DFT results

formula & symmetry & functional & remark & result \\
\hline
NaCoCl3 & C2/c & r2SCAN+U+rVV10 & - & Neel temperature 6.5 K; mean field temperature 30 K; Curie Weiss temperature -31 K \\
orthorhombic Co$_{2}$PtMn & Pmmm & HSE06 & not the ground state & density of states within about 0.2 eV of the Fermi level 0.335 states/eV per atom; spin polarisation near the Fermi level -46.73 %; largest spin moment on one atom 3.724 μB \\
InP(001) covered by Zr$_{2}$Ag & - & r2SCAN with HSE06 band edges & this method failed its lab check & electron barrier 0.25 eV; hole barrier 1.08 eV \\
monoclinic CsInCl$_{2}$ & C2/m & r2SCAN+rVV10 & - & quadrupole coupling size (In) 223 MHz; highest NQR line (In) 36.7 MHz \\